{"formula": "Ba2SrWO6", "sg": "C2/m", "xc": "r2SCAN shifted to the HSE06 gap", "refractive index at long wavelengths": 2.03, "electronic permittivity": 4.11, "refractive index at 589 nm": 2.08, "birefringence at long wavelengths": 0.015, "birefringence at 589 nm": 0.017, "Abbe number": 28}
{"formula": "Mg4N2S", "sg": "Cmcm", "xc": "r2SCAN shifted to the HSE06 gap", "refractive index at long wavelengths": 2.30, "electronic permittivity": 5.29, "refractive index at 589 nm": 2.44, "birefringence at long wavelengths": 0.064, "birefringence at 589 nm": 0.057, "onset of direct absorption at 1 per μm [eV]": 2.65}
{"formula": "strontium metasilicate", "sg": "R-3c", "xc": "r2SCAN shifted to the HSE06 gap", "refractive index at long wavelengths": 1.62, "electronic permittivity": 2.63, "refractive index at 589 nm": 1.63, "birefringence at long wavelengths": 0.014, "birefringence at 589 nm": 0.015, "Abbe number": 67, "lab value": "SrSiO3 (monoclinic): refractive index = 1.599 (at 589 nm, smaller of two listed indices)"}
{"formula": "K2LiNaO2", "sg": "Ibam", "xc": "r2SCAN shifted to the HSE06 gap", "refractive index at long wavelengths": 1.68, "electronic permittivity": 2.83, "refractive index at 589 nm": 1.71, "birefringence at long wavelengths": 0.025, "birefringence at 589 nm": 0.028, "Abbe number": 30}
{"formula": "Cs2K3NpO6", "sg": "C2/m", "xc": "r2SCAN shifted to the HSE06 gap", "refractive index at long wavelengths": 1.80, "electronic permittivity": 3.23, "refractive index at 589 nm": 1.84, "birefringence at long wavelengths": 0.010, "birefringence at 589 nm": 0.013, "Abbe number": 24}
{"formula": "platinum disulfide", "sg": "Pnma", "xc": "r2SCAN shifted to the HSE06 gap", "refractive index at long wavelengths": 3.84, "electronic permittivity": 14.8, "refractive index at 589 nm": 4.89, "birefringence at long wavelengths": 0.357, "birefringence at 589 nm": 0.420, "onset of direct absorption at 1 per μm [eV]": 1.38}
{"formula": "BaGaO7ScZn3", "sg": "P63mc", "xc": "r2SCAN shifted to the HSE06 gap", "refractive index at long wavelengths": 1.90, "electronic permittivity": 3.62, "refractive index at 589 nm": 1.94, "birefringence at long wavelengths": 0.002, "birefringence at 589 nm": 0.002, "Abbe number": 34}
{"formula": "Cu2SnTe2", "sg": "C2/c", "xc": "r2SCAN shifted to the HSE06 gap+SOC", "refractive index at long wavelengths": 4.82, "electronic permittivity": 23.2, "refractive index at 589 nm": 3.84, "birefringence at long wavelengths": 2.024, "birefringence at 589 nm": 1.904, "onset of direct absorption at 1 per μm [eV]": 0.53}
{"formula": "Cu2Nd2O5", "sg": "Pbam", "xc": "r2SCAN shifted to the HSE06 gap", "refractive index at long wavelengths": 2.38, "electronic permittivity": 5.66, "refractive index at 589 nm": 2.53, "birefringence at long wavelengths": 0.268, "birefringence at 589 nm": 0.365, "Abbe number": 10}
{"formula": "BiFSe2Sr", "sg": "P4/nmm", "xc": "r2SCAN+rVV10 shifted to the HSE06 gap", "refractive index at long wavelengths": 3.68, "electronic permittivity": 13.6, "refractive index at 589 nm": 3.12, "birefringence at long wavelengths": 1.321, "birefringence at 589 nm": 0.001, "onset of direct absorption at 1 per μm [eV]": 1.00}
{"formula": "TlSeO3", "sg": "P21/c", "xc": "r2SCAN shifted to the HSE06 gap", "refractive index at long wavelengths": 2.09, "electronic permittivity": 4.36, "refractive index at 589 nm": 2.19, "birefringence at long wavelengths": 0.130, "birefringence at 589 nm": 0.126, "Abbe number": 13}
{"formula": "Ca2IN2", "sg": "C2/c", "xc": "r2SCAN shifted to the HSE06 gap", "refractive index at long wavelengths": 2.73, "electronic permittivity": 7.45, "birefringence at long wavelengths": 1.068, "birefringence at 589 nm": 0.294, "onset of direct absorption at 1 per μm [eV]": 1.22, "calculated onset above band gap [eV]": 0.18}
{"formula": "CoF6MgPb", "sg": "P-31c", "xc": "r2SCAN+U shifted to the HSE06 gap", "refractive index at long wavelengths": 1.57, "electronic permittivity": 2.47, "refractive index at 589 nm": 1.59, "birefringence at long wavelengths": 0.001, "birefringence at 589 nm": 0.001, "Abbe number": 49}
{"formula": "Rb2PtSeS", "sg": "Imm2", "xc": "r2SCAN+rVV10 shifted to the HSE06 gap", "refractive index at long wavelengths": 2.30, "electronic permittivity": 5.29, "refractive index at 589 nm": 2.46, "birefringence at long wavelengths": 0.590, "birefringence at 589 nm": 0.762, "onset of direct absorption at 1 per μm [eV]": 2.92}
{"formula": "K3LiNp2S6", "sg": "C2/m", "xc": "r2SCAN+rVV10 shifted to the HSE06 gap", "refractive index at long wavelengths": 2.17, "electronic permittivity": 4.69, "refractive index at 589 nm": 2.30, "birefringence at long wavelengths": 0.164, "birefringence at 589 nm": 0.263, "onset of direct absorption at 1 per μm [eV]": 2.55}
{"formula": "LiMoO8Sb2", "sg": "Cmmm", "xc": "r2SCAN+U shifted to the HSE06 gap", "refractive index at long wavelengths": 2.20, "electronic permittivity": 4.85, "refractive index at 589 nm": 2.32, "birefringence at long wavelengths": 0.225, "birefringence at 589 nm": 0.284, "onset of direct absorption at 1 per μm [eV]": 2.83}